Simulation summary

Crystal  Symmetry  Case  Functional  Remark  Result  expt.
LaPt  P6₃/mmc  -  RPA@r²SCAN  -  formation energy per atom -1.06 eV/atom  LaPt (Cmcm): formation enthalpy -199 kJ/mol (298 K, high temperature calorimetry)
Ca₃O₆Ru  P2₁/c  at T = 600 K  r2SCAN  -  κ_lat (a axis) 1.9 W m-1 K-1; lattice thermal conductivity κ_l in the b direction 1.7 W m-1 K-1; c-axis lattice thermal conductivity 1.9 W m-1 K-1  -
Co₂Ge₃Ho₃  Cmcm  -  r2SCAN  4f moments left out  d ln M/d ln V 1.53; bulk modulus −V(∂P/∂V) 102 GPa  -
AlNTi₂ MAX phase  -  -  HSEsol  -  Debye temperature θ_D 791 K  Debye temperature 692 K (211 MAX phase, calorimetric)
BaTaF7  Pa-3  Ti on Ta's site  r²SCAN with HSE06 band edges  further charges may be stable  unpaired electron count at charge 0 1; unpaired electron count at charge -1 0.00; unpaired electron count at charge -2 1  -
AgAlSnSe4  Imma  Hg substituting for Al, 1 in 4  PBEsol  -  ΔE_sub 2.42 eV  -
Fe₇Mn  Im3̄m  -  PET-OMat-S (machine-learned potential)  -  lowest ω_opt(Γ) (< 0 if imaginary) 163.3 cm^-1  -
As₂CoNiPd₂  Ibam  -  r2SCAN  -  Drude plasma frequency 3.80 eV; root-mean-square Fermi velocity 4.49 ×10⁵ m/s; electrical resistivity times electron MFP 16.4 ×10⁻¹⁶ Ω m²; min. plasma freq. 2.42 eV; Drude plasma energy (maximum over directions) 4.33 eV; resistivity–mean free path product along the best axis 13.1 ×10⁻¹⁶ Ω m²  -
AlCNbSc₂  P4/mmm  same cell size and shape as Sc₂ZrAlC  LDA  -  mean density of states in a window of roughly ±0.2 eV centred on E_F 0.552 states/eV per atom  -
molybdenite (MoS₂)  P6₃/mmc  Ir substituting for Mo, growth conditions most conducive to defect formation  r²SCAN+rVV10 with HSE06 band edges  -  defect formation energy at mid-gap 3.01 eV  -
ordered ZnI₂.₅Cl₀.₅  C2/c  -  r²SCANh  -  high-frequency dielectric constant ε_∞ 4.03; frequency of the lowest-lying optic mode at the zone centre 19 cm^-1; max. Gamma-point phonon frequency (incl. LO/TO splitting) 286 cm^-1  -
KN₃O₂Zr₄  R3̄m  -  r2SCAN  -  formation energy per atom -2.25 eV/atom  -
CuRh₂Zn  C2/m  -  r2SCAN  -  mean net atomic charge of Rh from Bader analysis -0.30 e; mean net atomic charge of Cu from Bader analysis 0.16 e; mean net atomic charge of Zn from Bader analysis 0.44 e  -
CsO₉S₂V  P2₁/c  -  r²SCAN shifted to the HSE06 gap  -  refractive index at 589 nm at 28° to the c axis 1.76; refractive index at 589 nm for light polarized at 54° to a 1.84; n (E ∥ b, λ = 589 nm) 1.84  -
La₆RhSe₅  C2/m  -  r²SCAN+rVV10  -  wavelength of the dip in R(λ) 570 nm; reflectance R(λ_dip) 17 %  -
LiZrSbS4  Imma  -  r2SCAN  -  hole mass parallel to the c-axis 0.24 m_0; hole effective mass along [100] 0.41 m_0; hole effective mass along [010] 0.60 m_0  -
MgHgCd2Se4  I-42m  -  HSE06 + spin-orbit coupling  -  thermopower S (undoped, T = 900 K) -606 μV K⁻¹  -
beta-AgAlO₂  -  -  r2SCAN  -  theoretical density 5.44 g/cm^3; decomposition energy (negative if stable) 83 meV atom⁻¹; cohesive energy per atom 5.13 eV/atom  -
Ag₃Ba₂SnZn₄  P4̄m2  -  r2SCAN  -  minimum silver–zinc bond distance d_min 2.66 Å; minimum zinc–tin bond distance d_min 2.77 Å; minimum barium–zinc bond distance d_min 3.54 Å  -
palmierite-type O₈Sr₃V₂  -  hole transport  r²SCAN + spin-orbit coupling  -  Seebeck coefficient at 600 K and a carrier concentration of 1e+18 cm⁻³ 827 μV K⁻¹; Seebeck coefficient at 600 K and a carrier concentration of 1e+19 cm⁻³ 628 μV K⁻¹; Seebeck coefficient at 600 K and a carrier concentration of 1e+20 cm⁻³ 430 μV K⁻¹; Seebeck coefficient at 600 K and a carrier concentration of 1e+21 cm⁻³ 231 μV K⁻¹  -
AgCl₄KNa₂  Cmcm  -  r²SCAN+rVV10  -  DOS effective mass m_d* of the conduction band 0.48 m_0; CB effective density of states at 300 K 8.3e+18 cm⁻³; gap to the next-higher conduction band 0.53 eV; effective mass of holes 3.3 m_0; m*_DOS,h 6.6 m_0; valence-band effective DOS at 300 K 4.2e+20 cm⁻³  -
BaF₄Pd  Fddd  -  r2SCAN  -  average Bader volume per Ba atom 24.4 Å3; average Bader volume per Pd atom 17.4 Å3; average Bader volume per F atom 14.9 Å3  -
TiO2-terminated cubic perovskite-structured SrTiO₃(001)/Al₃Sc(111) interface  -  -  r²SCAN+rVV10 with HSE06 band edges  -  electron injection barrier 0.07 eV  -
As₃La₈S₄Se  R3̄m  -  r²SCAN+rVV10  -  density of electronic states at ε_F 0.34 per eV per atom  -
InLa₄Pd₁₂  Im3̄m  -  r2SCAN  -  Drude plasma frequency 2.89 eV; root-mean-square Fermi velocity 4.20 ×10⁵ m/s; electrical resistivity times electron MFP 32.0 ×10⁻¹⁶ Ω m²  -
GdYbAg2  Fm-3m  -  r2SCAN  -  wavelength of the dip in R(λ) 550 nm; reflectance R(λ_dip) 42 %  -
AsMgSe₃  R3̄  -  r²SCAN+rVV10 shifted to the HSE06 gap  -  refractive index in the long-wavelength limit 2.70; high-frequency dielectric constant ε_∞ 7.29; real part of the complex refractive index at 589 nm 3.02; birefringence in the long-wavelength limit 0.437; 589 nm birefringence 0.530; threshold energy for direct absorption of 1 per micrometer 2.59 eV  -
Cu2AuSnSe4  I-42m  -  r2SCAN  -  mean net atomic charge of Cu from Bader analysis 0.46 e; mean net atomic charge of Au from Bader analysis 0.05 e; mean net atomic charge of Sn from Bader analysis 1.19 e; mean net atomic charge of Se from Bader analysis -0.54 e  -
OSc₃Y  P2₁/c  -  r2SCAN  -  Y 4d partial density of states at the Fermi level per eV per Y atom 0.64; Sc 3d partial density of states at the Fermi level per eV per Sc atom 0.72; O 2p partial density of states at the Fermi level per eV per O atom 0.044  -
OS₂W  P6/mmm  -  LAK  -  mean density of states in a window of roughly ±0.4 eV centred on E_F 0.327 states/eV per atom  -
PtSi/Si(110) interface  -  -  r2SCAN  -  interface energy E_int 0.776 J/m^2  -
MgSiAsP  I212121  electrons  r²SCAN + spin-orbit coupling  -  Seebeck coefficient at 300 K and a carrier concentration of 1e+18 cm⁻³ -360 μV K⁻¹; Seebeck coefficient at 300 K and a carrier concentration of 1e+19 cm⁻³ -175 μV K⁻¹; Seebeck coefficient at 300 K and a carrier concentration of 1e+20 cm⁻³ -72 μV K⁻¹  -